First-principles data

According to DFT-r2SCAN, orthorhombic Ag1 Cr1 Ge1 Se3 in Cmcm has a net magnetic moment of 0.00 μB per formula unit.
At the PBE+U level, monoclinic F2 Li1 Mn2 N2 in Cm (remark: not the ground state) shows a net magnetic moment of 7.0 μB per formula unit.
According to DFT-r2SCAN, W2As3 in C2/m has a net magnetic moment of 0.00 μB per formula unit.
At the r2SCAN+rVV10 level, monoclinic Li9 Pd3 Sr1 in C2/m shows a net magnetic moment of 0.00 μB per formula unit.
According to r2SCAN+U, cubic Lu2 O7 Ru2 in Fd-3m (remark: the magnetic order is undecided) has a net magnetic moment of 0.00 μB per formula unit.
According to DFT-r2SCAN, Hf9HgSn2 in P42/mmc has a net magnetic moment of 0.00 μB per formula unit.
At the DFT-r2SCAN level, CdBe2O3 in P-421m shows a net magnetic moment of 0.00 μB per formula unit.
According to mBJ, LiFeSn2O6 in R3 (remark: not the ground state) has a net magnetic moment of 5.0 μB per formula unit.